Calculated properties

When gamma-Nb4N3 (I4/mmm) is calculated with r2SCAN, the electronic DOS at the Fermi energy is 0.35 per eV per atom.
We ran r2SCAN on Sr2Ir4ZnSn3 (P-4m2) and found that its zz component of the Sr electric-field-gradient tensor in its principal axis system is 1.31 ×10²¹ V/m², its Sr quadrupolar asymmetry parameter ηQ is 0.59, its magnitude of CQ(Sr) is 9.65 MHz, its highest Sr NQR frequency is 1.56 MHz, its zz component of the Zn electric-field-gradient tensor in its principal axis system is 1.22 ×10²¹ V/m² and its Zn quadrupolar asymmetry parameter ηQ is 0.00.
When Li3EuMnN3 (R-3) is calculated with r2SCAN, the volume per atom is 11.2 Å3/atom.
When the LaNbSi(001) surface (P4/nmm) is calculated with r²SCAN+rVV10, the electron work function is 2.45 eV.
We ran r²SCAN+rVV10 on the (10-10) surface of La2Si3O9 (P63/m) and found that its surface EA (semi-local DFT) is 2.05 eV and its depth of the valence band maximum below the vacuum level in semilocal DFT is 6.86 eV.
We ran r2SCAN on BaPd2Zn2 (I4/mmm) and found that its ε2^inter(0.5 eV) is 55, its ε2^inter(0.75 eV) is 64, its ε2^inter(1 eV) is 45, its ε2^inter(1.25 eV) is 22, its ε2^inter(1.5 eV) is 14 and its ε2^inter(2 eV) is 12.
When Pt2IrTe6 (P-31m) is calculated with r²SCAN+rVV10, the CIELAB lightness L* is 79, the CIE a* is -1, the CIELAB b* is 0.00 and the chroma C* is 2.
When Hf3C2 (C2/m) is calculated with r²SCAN+rVV10, the weighted surface energy of the Wulff shape is 2.45 J/m2, the largest {hkl} Wulff area fraction is 56 %, the flatness of the equilibrium crystal shape is 1.05, the particle elongation (Gibbs–Wulff construction) is 1.02, the particle sphericity from the Wulff construction is 0.86 and the formation energy of a 5 nm nanoparticle is -0.638 eV/atom.
We ran r²SCAN with HSE06 band edges on the Er_Cd defect in Cu2CdGeTe2S2 (C2) (at the chemical potential limit most favorable to the defect) (remark: further charges may be stable) and found that its formation energy (charge +1, Fermi level at VBM) is 1.17 eV, its formation energy (charge 0, Fermi level at VBM) is 2.21 eV and its formation energy (charge -1, Fermi level at VBM) is 3.08 eV.
When NaMg2NpO6 (R3) is calculated with r²SCAN shifted to the HSE06 gap + SOC, the zero-frequency electronic refractive index is 2.01, the high-frequency dielectric constant ε∞ is 4.04, the n at 589 nm is 2.09, the Δn (long-wavelength limit) is 0.034, the optical anisotropy Δn (589 nm) is 0.049 and the Abbe value is 12.
We ran HSE06 on Ti2RuZn (P4/mmm) (uniaxial ε_[001] = +2%, ε⊥ = 0) and found that its calculated VBM–CBM gap is 0.00 eV.
When tantalum triselenide (P21/m) (absolute temperature 300 K) is calculated with r²SCAN+rVV10, the median speed of heat-carrying phonons along the lowest-κ direction is 1.1 km/s and the median heat-carrier lifetime in the least thermally conductive direction is 83 ps.